Task: estimate the r2SCAN+rVV10 result for tetragonal InTe in I4/mcm.
Answer: volume of the unit cell 512.8 Å³ and number of atoms in the cell 16

Task: estimate the EAM (force field) result for L12 Ni3Pt in Pm-3m.
Answer: conventional cell volume (4 atoms) 45.80 Å³

Q: What does PET-MAD-S 1.6 (machine-learned potential) give for rhombohedral Ba₃Y₄O₉ in R3 (remark: doubtful)?
A: The unit-cell volume (hexagonal axes) is 820.2 Å³, the number of atoms in the cell is 48 and the volume per atom is 17.09 Å³.

Q: What does LDA give for InAl4P2As3 in I-4m2?
A: The conventional cell volume is 446.0 Å³, the number of atoms in the cell is 20 and the volume per atom is 22.30 Å³.

Task: estimate the HSE06 result for tetragonal CaCu₂P₂ in I4/mmm.
Answer: unit-cell volume (10 atoms) 157.9 Å³ and volume per atom 15.79 Å³

Q: What does LDA give for orthorhombic HfGeO₄ in Cmmm?
A: The cell volume (12 atoms) is 128.8 Å³ and the volume per atom is 10.73 Å³.

Task: estimate the r2SCAN+SOC result for trigonal In₂Ga₂PSb₃ in P3m1.
Answer: cell volume V 238.1 Å³ and number of formula units Z 1

Q: What does LDA give for orthorhombic WMo in Cmmm?
A: The unit cell volume is 61.30 Å³ and the number of atoms in the cell is 4.

Q: What does r²SCAN give for KSm3Ni2Cu6Si6As2 in P-4m2?
A: The unit-cell volume is 339.8 Å³, the number of formula units Z is 1 and the volume per atom is 16.99 Å³.

Task: estimate the GFN1-xTB (tight binding) result for rhombohedral InAl₄As₄P in R3m.
Answer: volume of the conventional unit cell (hexagonal axes) 674.0 Å³, number of formula units Z 3 and volume per atom 22.46 Å³

Task: estimate the LDA result for rhombohedral Mn₂SbBr in R3m.
Answer: conventional cell volume (hexagonal axes) 254.8 Å³ and number of atoms in the cell 12

Task: estimate the PET-OMat-S (machine-learned potential) result for cubic NbIr₂Al in Fm3̄m.
Answer: conventional cell volume 249.4 Å³ and number of atoms in the cell 16

Task: estimate the r²SCAN result for PbAl2Te4 in I422.
Answer: unit-cell volume 459.9 Å³ and number of formula units Z 2

Q: What does r2SCAN+U give for Na2BaCoV2O8 in P-3?
A: The cell volume is 186.2 Å³ and the number of atoms in the cell is 14.

Q: What does PBEsol give for tetragonal RuCoSi₄ in P4/mmm?
A: The unit-cell volume is 81.40 Å³ and the number of atoms in the cell is 6.

Task: estimate the r2SCAN+rVV10 result for cubic Ti₂NbIn in Fm3̄m.
Answer: unit cell volume 285.9 Å³ and number of atoms in the cell 16

Q: What does PBE give for tetragonal CsTlHBr in P4mm?
A: The unit cell volume (4 atoms) is 155.8 Å³.

Q: What does LDA give for monoclinic Ta₃B₂Si in C2/m?
A: The conventional cell volume (12 atoms) is 158.8 Å³.

Q: What does MACE-MPA-0 (machine-learned potential) give for orthorhombic HfSe₂ in Pbca?
A: The volume of the unit cell is 543.8 Å³ and the number of atoms in the cell is 24.

Q: What does r2SCAN+SOC give for orthorhombic Zr₂Nb₂SnGe in Cmcm?
A: The unit cell volume is 479.6 Å³, the number of formula units Z is 4 and the volume per atom is 19.98 Å³.

Q: What does r²SCAN give for tetragonal BaSc₁₂S₁₄ in P4/mmm?
A: The volume of the unit cell is 526.0 Å³ and the number of formula units Z is 1.

Task: estimate the PET-OMAD-S+D3(BJ) (machine-learned potential) result for trigonal SnZrS₄ in P3̄m1.
Answer: unit cell volume (6 atoms) 124.6 Å³ and volume per atom 20.76 Å³

Q: What does r2SCAN+rVV10 give for Li3H2F in Immm?
A: The unit-cell volume is 96.00 Å³ and the number of formula units Z is 2.

Q: What does BEEF-vdW give for monoclinic Si₂Se in P2₁/m?
A: The conventional cell volume (6 atoms) is 147.4 Å³.

Q: What does PBE give for Pt2GeSi in P21/m?
A: The unit cell volume is 129.4 Å³, the number of formula units Z is 2 and the volume per atom is 16.17 Å³.

Q: What does r²SCAN give for Li6TePo2 in Immm?
A: The volume of the conventional unit cell is 439.6 Å³ and the number of atoms in the cell is 18.

Task: estimate the PET-OMAD-S (machine-learned potential) result for TaSe4 in P4/mcc.
Answer: cell volume V (10 atoms) 220.2 Å³ and volume per atom 22.02 Å³

Task: estimate the PBEsol result for orthorhombic Sc₃Ir₂Co in Cmmm.
Answer: volume of the unit cell 377.5 Å³ and number of formula units Z 4

Q: What does MACE-MPA-0 (machine-learned potential) give for monoclinic RuRhFe₂P₄ in Pm?
A: The cell volume V is 100.1 Å³ and the number of formula units Z is 1.

Task: estimate the LDA result for Ti3Rh in Cmcm.
Answer: unit-cell volume 234.8 Å³, number of formula units Z 4 and volume per atom 14.67 Å³

Q: What does r²SCAN give for Ba3Al4Ge4 in P-6m2?
A: The volume of the conventional unit cell (Z = 1) is 335.7 Å³.

Task: estimate the PBEsol result for orthorhombic Ag₂CdSnSe₂Te₂ in Aem2.
Answer: unit-cell volume (32 atoms) 961.2 Å³